Compound	Symmetry	Case	Functional	Result	measured
A15 V3Sn	-	-	optB86b-vdW	lattice constant a 4.924 Å	a = 4.94 Å (cubic)
monoclinic PbCd2SeTe2	#8	uniaxially strained by -0.75% along [010]	r²SCAN	lattice constant a 15.46 Å; lattice constant b 4.505 Å; lattice constant c 6.671 Å; density 5.845 g/cm³; mean distance to the nearest neighbour 2.781 Å; shortest distance from Te to its first shell of neighbours 2.837 Å	-